compound; functional; remark; result
tetragonal SnO₂(110)/apatite Ca₅P₃O₁₂F(112̄0) interface; r2SCAN+rVV10; -; "work of separation 1.49 J/m^2; shortest interatomic distance across the interface 2.02 Å; interfacial dipole shift 2.30 eV"
rhombohedral RbNdS₂(101̄4)/tetragonal InGaAs₂(100) [zincblende (110)] interface; r2SCAN+rVV10; -; "work of separation 0.57 J/m^2; shortest interatomic distance across the interface 2.65 Å; interfacial dipole shift -1.32 eV"
Pmmn Cu3Sn(100) on P42/mnm SnO2(101); r2SCAN+rVV10; this method failed a lab check: work of separation; work of separation 1.73 J/m^2
bcc Mo(110)/tetragonal TiGa₃(001) interface; r2SCAN+rVV10; -; "work of separation 4.67 J/m^2; shortest interatomic distance across the interface 2.59 Å; contact potential difference 0.38 eV"
tetragonal BaTiO₃(100)/hexagonal CdS(101̄0) interface; r2SCAN+rVV10; -; "work of separation 0.752 J/m^2; shortest interatomic distance across the interface 2.22 Å; interfacial dipole shift -0.834 eV"
cubic Xe(111)/rhombohedral RbLaSe₂(0001) interface; r2SCAN+rVV10; -; "work of separation 0.118 J/m^2; shortest interatomic distance across the interface 3.94 Å; interfacial dipole shift 0.283 eV"
In(101) deposited on TaN-ended TaN(0001) (ε-TaN structure); r2SCAN+rVV10; -; "work of separation 1.34 J/m^2; work of adhesion (limited to the metal's work of cohesion) 1.03 J/m^2; Young–Dupré contact angle 0 degrees; interfacial separation 2.27 Å"
rhombohedral Ge₄As₂Te₇(0001)/cubic SnF₃(111) interface; r2SCAN+rVV10; -; "work of separation 0.182 J/m^2; shortest interatomic distance across the interface 3.08 Å; interfacial dipole shift -0.538 eV"
tetragonal TeO₂(110)/monoclinic Nb₂O₅(111) interface; r2SCAN+rVV10; -; "work of separation 1.08 J/m^2; shortest interatomic distance across the interface 1.91 Å; interfacial dipole shift -1.59 eV"
orthorhombic Ag₂GeO₃(001)/cubic Ag₂O(110) interface; r2SCAN+rVV10; -; "work of separation 1.61 J/m^2; shortest interatomic distance across the interface 2.18 Å; interfacial dipole shift 1.16 eV"
HfGeTe homobilayer; r2SCAN+rVV10; this method failed a lab check: work of separation; work of separation 0.429 J/m^2
Fm-3m MgO(100) on R3m GeTe(11-20); r2SCAN+rVV10; -; "work of separation 0.364 J/m^2; shortest interatomic distance across the interface 3.21 Å; interfacial dipole shift -0.0602 eV"
cubic GaN(110)/γ-Bi₂MoO₆(100) interface; r2SCAN+rVV10; -; "work of separation 1.63 J/m^2; shortest interatomic distance across the interface 1.88 Å; interfacial dipole shift 0.0717 eV"
cubic LaRh₂(111)/β-Ta₂N(0001) interface; r2SCAN+rVV10; -; "work of separation 3.67 J/m^2; shortest interatomic distance across the interface 2.61 Å; contact potential difference -1.86 eV"
β-Mg₂Si(110)/tetragonal SnO₂(110) interface; r2SCAN+rVV10; -; "work of separation 1.83 J/m^2; shortest interatomic distance across the interface 1.78 Å; interfacial dipole shift -1.42 eV"
cubic GaSb(110)/rhombohedral KLaTe₂(101̄1) interface; r2SCAN+rVV10; -; "work of separation 0.314 J/m^2; shortest interatomic distance across the interface 2.72 Å; interfacial dipole shift 0.988 eV"
Pmn21 WTe2(001) on P6/mmm LaGa2(10-12); r2SCAN+rVV10; -; "work of separation 1.05 J/m^2; shortest interatomic distance across the interface 2.99 Å; contact potential difference 2.10 eV"
Ia-3 Y2O3(110) on P-4m2 InGaSb2(112) [zincblende (110)]; r2SCAN+rVV10; -; "work of separation 0.52 J/m^2; shortest interatomic distance across the interface 2.12 Å; interfacial dipole shift -1.02 eV"
cubic ZrIr₃(100)/rock-salt LiF(100) interface; r2SCAN+rVV10; this method failed a lab check: work of separation; work of separation 0.79 J/m^2
Pd(111) deposited on ZrO₂(101) (tetragonal zirconia structure); r2SCAN+rVV10; this method failed a lab check: a work of adhesion's change between two substrates; "work of separation 1.33 J/m^2; work of adhesion (limited to the metal's work of cohesion) 1.33 J/m^2; Young–Dupré contact angle 107 degrees"
cubic Mg₂Ge(110)/cubic ScPdSb(110) interface; r2SCAN+rVV10; -; "work of separation 1.91 J/m^2; shortest interatomic distance across the interface 2.71 Å; interfacial dipole shift -0.41 eV"
hexagonal Hf₂S(101̄2)/cubic SrTe(100) interface; r2SCAN+rVV10; this method failed a lab check: work of separation; work of separation 1.14 J/m^2
tetragonal Th₂N₂Te(101)/wurtz-stannite Cu₂CdSiSe₄(010) interface; r2SCAN+rVV10; -; "work of separation 1.01 J/m^2; shortest interatomic distance across the interface 1.86 Å; interfacial dipole shift -2.23 eV"
Pnma Fe3C(010) on P42/mnm MgTa2O6(101); r2SCAN+rVV10; this method failed a lab check: work of separation; work of separation 1.53 J/m^2
cubic GeTe(110)/tetragonal ZnSnAs₂(110) interface; r2SCAN+rVV10; -; "work of separation 0.81 J/m^2; shortest interatomic distance across the interface 2.62 Å; interfacial dipole shift 0.00 eV"
scheelite-type HfGeO₄(112)/cubic AlSb(110) interface; r2SCAN+rVV10; -; "work of separation 1.16 J/m^2; shortest interatomic distance across the interface 1.77 Å; interfacial dipole shift 0.0318 eV"
pyrochlore La₂Zr₂O₇(110)/rhombohedral Sb₂TeSe₂(0001) interface; r2SCAN+rVV10; -; "work of separation 0.27 J/m^2; shortest interatomic distance across the interface 3.19 Å"
α-Al(100)/cubic PbSe(100) interface, lattice match 2; r2SCAN+rVV10; this method failed a lab check: work of separation; work of separation 0.683 J/m^2
tetragonal LaOF(100)/zinc-blende ZnTe(100) interface; r2SCAN+rVV10; -; "work of separation 0.81 J/m^2; shortest interatomic distance across the interface 1.92 Å; interfacial dipole shift -2.11 eV"
Pb(111) deposited on ZrO₂(110) (polar orthorhombic hafnia structure); r2SCAN+rVV10; this method failed a lab check: a work of adhesion's change between two substrates; "work of separation 0.670 J/m^2; work of adhesion (limited to the metal's work of cohesion) 0.674 J/m^2; Young–Dupré contact angle 63.3 degrees"
tetragonal HfO₂(001)/tetragonal Zr₃GeO₈(001) interface; r2SCAN+rVV10; -; "work of separation 3.32 J/m^2; shortest interatomic distance across the interface 2.14 Å; interfacial dipole shift 0.460 eV"
bilayer ZrGeTe4; r2SCAN+rVV10; this method failed a lab check: work of separation; work of separation 0.356 J/m^2